Simulation summary

r2SCAN run on Ge2IrO6 (Pmn2_1) finished: largest local moment = 0.30 μB, μ_0M_s = 0.00 T, magnitude of the spin polarization at the Fermi level = 0.00 %, energy advantage of parallel spin alignment over the best alternative arrangement = -8 meV per magnetic atom